Calculated properties

formula	symmetry	case	method	result	observed
monoclinic CaBiO<sub>2</sub>Cl	P2<sub>1</sub>/m, no. 11	-	GGA-PBEsol	theoretical smallest direct gap 3.799 eV	-
orthorhombic Sr<sub>2</sub>TaNO<sub>3</sub>	Immm, no. 71	at 8 GPa	HSE06	theoretical smallest direct gap 1.701 eV; hole mass (harmonic mean over directions) 0.363 m_e	-
tetragonal LiZnAsO<sub>4</sub>	I-4, no. 82	constrained to the LiZnPO<sub>4</sub> lattice	M06	theoretical smallest direct gap 6.444 eV	-
10H-zinc sulfide	P6<sub>3</sub>mc, no. 186	-	HSE06	theoretical smallest direct gap 3.398 eV	ZnS (zincblende, F-43m): band gap 3.7 eV (300 K)